Compound & Symmetry & Case & Method & Remark & Result \\
\hline
YSi$_{3}$ & I4/mmm, no. 139 & Lu on the Y site (LuY) (17-fold site), site fraction 1/8 & PET-OMat-S (machine-learned potential) & - & substitution energy 0.3 eV \\
AlIn$_{3}$Se$_{6}$ & R3, no. 146 & constrained to the In$_{3}$AlS$_{6}$ lattice & r2SCAN meta-GGA & - & lowest optical phonon at the zone centre (negative if imaginary) 52.80 cm⁻¹ \\
GaRhNi$_{2}$ & P4/mmm, no. 123 & - & r2SCAN meta-GGA & - & states at the Fermi level per eV per atom of its element (Ni 3d) 0.75; states at the Fermi level per eV per atom of its element (Rh 4d) 0.73; states at the Fermi level per eV per atom of its element (Ga 4s) 0.13; states at the Fermi level per eV per atom of its element (Ga 4p) 0.13 \\
Zn$_{2}$MgS$_{2}$Se & I$\bar{4}$m2, no. 119 & - & DFT-LDA & without LO-TO splitting & highest zone-center phonon 382 cm-1 \\
Co3InN & Pm-3m & - & r2SCAN meta-GGA & - & interband ε2 (3 eV) 10; interband ε2 (5 eV) 17 \\
FeZrScSi$_{2}$ & C2/m, no. 12 & - & r2SCAN meta-GGA & - & largest spin moment within a sphere 1.90 μB \\
HfSm$_{3}$K$_{3}$S$_{8}$ & R$\bar{3}$m, no. 166 & - & r2SCAN+rVV10 & 4f levels left out & energy above hull 16 meV/atom; density 4.05 g/cm³; formation energy with spin-orbit coupling -2.087 eV/atom \\
(110) pyrite-type SiN$_{2}$ surface & - & d$_{slab}$ = 6.3 Å & DFT-LDA & - & calculated smallest direct gap 0.811 eV \\
CuPO$_{3}$ & R$\bar{3}$, no. 148 & - & r2SCAN meta-GGA & - & electrons per atom (filled shells, Cu 3d) 9.7; band centre from the valence band top (filled shells, Cu 3d) -1.05 eV; electrons per atom (filled shells, P 3p) 0.9; band centre from the valence band top (filled shells, P 3p) -7.81 eV; electrons per atom (filled shells, O 2p) 4.8; band centre from the valence band top (filled shells, O 2p) -5.80 eV \\
MgLiGe & Pmmn, no. 59 & - & r2SCAN meta-GGA & - & electrons per atom (filled shells, Ge 4s) 1.7; band centre from the Fermi level (filled shells, Ge 4s) -8.30 eV; electrons per atom (filled shells, Ge 4p) 4.0; band centre from the Fermi level (filled shells, Ge 4p) -2.28 eV \\
MgBa$_{2}$SeO$_{6}$ & Fm$\bar{3}$m, no. 225 & - & r2SCAN meta-GGA & - & longitudinal speed of sound in a polycrystal 6.204 km/s; transverse speed of sound in a polycrystal 3.606 km/s; elastic Debye temperature 511.5 K \\
MnYCsCl$_{6}$ & P$\bar{3}$1m, no. 162 & - & DFT (PBEsol) & - & largest spin moment on one atom 4.321 μB; energy relative to the P312 order 69.44 meV/atom \\